First-principles data

compound, symmetry, functional, result
lead molybdenum fluoride Pb₃Mo₂F₁₂, No. 146, DFT-PBEsol, unit cell volume (hexagonal axes) 809.9 Å³; number of atoms in the cell 51
MgAg4Cd3, R-3m, DFT-PBEsol, cell volume V (hexagonal axes) 433.7 Å³; number of formula units Z 3; volume per atom 18.07 Å³